First-principles data

NaCl-type cadmium(II) sulfide by DFT (r2SCAN) => hull distance 80 meV/atom, cohesive energy E$_{c}$ 2.74 eV per atom, volumetric mass density 5.92 g/cm3; vs measured: CdS (P63mc): cohesive energy = 538 kJ/mol (heats of formation), density = 4.82 g/cm³ (300 K)
HfO$_{2}$–Y$_{2}$O$_{3}$–MgO glass (65.9 mol% HfO$_{2}$, 19.8 mol% Y$_{2}$O$_{3}$, 14.4 mol% MgO) by DFT (r2SCAN) (remark: a learned potential made the glass) => total dielectric constant (electronic + ionic) 19.204
Br6 Hg1 Rb2 Tl2 (C2/m, no. 12) by r2SCAN+rVV10 => effective mass of electrons in the [101] direction 0.82 mₑ, electron effective mass along b 1.2 mₑ, electron effective mass along an axis tilted 6 degrees from [10−1] 26 mₑ
Au1 In1 Ti1 (P6$_{3}$/mmc, no. 194) by DFT (r2SCAN) => real permittivity ε′ at 633 nm 4.3, imaginary part of the dielectric constant at a wavelength of 633 nm 15
Hg8S6SeTe (R3m) by Stillinger-Weber (force field) => Hill-averaged shear modulus G$_{H}$ 20.84 GPa, Hill-averaged Young's modulus 56.24 GPa, C11 91.55 GPa, C12 48.36 GPa, C13 45.56 GPa, C33 97.00 GPa
Ge1 Se4 Sr2 (Ama2, no. 40) by r2SCAN+rVV10 => formation enthalpy -1.51 eV per atom
Ba2 O5 W1 (Pnma, no. 62), missing O atom, lattice site 4a (0 0 0), growth environment most favourable for its incorporation by r2SCAN with HSE06 band edges (remark: further charges may be stable) => defect formation energy at mid-gap -1.67 eV
Sc6MoAs2 (P-62m) by r2SCAN+SOC => V/N 20.7 Å^3/atom
Ga1 Mn3 Ru1 Sb5 (P3m1, no. 156) by r2SCAN+rVV10 => V/N 21.6 Å^3/atom
GeS (100)/CuInSe$_{2}$ (110) interface by r2SCAN+rVV10 => work of interfacial separation 0.333 J m-2, closest atomic contact across the interface 2.81 Å, potential step due to the interface dipole -0.462 eV
Ir1 O12 Sc6 (R-3, no. 148) by DFT (r2SCAN) => total magnetic moment per atom 0.00 μ_B/atom
Ag1 In1 Se4 Si1 (I-4, no. 82) by hybrid DFT (HSE06) => V/N 26.3 Å^3/atom
YCuSe2 (P2/m), N on Se's site, site 2n at 0.26 0.5 0.17, in the growth that favours it most by r2SCAN with HSE06 band edges => defect formation energy at the valence band maximum (q = 0) 3.05 eV, defect formation energy at the valence band maximum (q = -1) 3.08 eV
Ag1 Ba1 Ge1 Sr1 (F-43m, no. 216) by DFT (r2SCAN) => unscreened intraband plasma energy 3.57 eV, position of the lowest plasmon resonance 8.93 eV, solar-weighted absorptance of an optically thick sample 52 %, fraction of daylight transmitted by a 10-nm-thick film 28 %, absorptive part ε$_{2}$ of the interband dielectric function averaged from 800 to 2500 nm 8.4
Y2CuIn (P4/mmm) by DFT (r2SCAN) => electric field gradient V$_{zz}$ at Y 0.25 ×10²¹ V/m², (V$_{xx}$ − V$_{yy}$)/V$_{zz}$ at the Y site 0.00, electric field gradient V$_{zz}$ at Cu 1.55 ×10²¹ V/m², (V$_{xx}$ − V$_{yy}$)/V$_{zz}$ at the Cu site 0.00, absolute value of eQV_zz/h at the copper nucleus 8.24 MHz, highest Cu NQR frequency 4.12 MHz
Nb1 S1 V2 (Cmcm, no. 63) by DFT (r2SCAN) => 4d-projected local density of states at the Fermi level per eV per niobium atom 0.76, 3d-projected local density of states at the Fermi level per eV per vanadium atom 1.24, 3p-projected local density of states at the Fermi level per eV per sulfur atom 0.058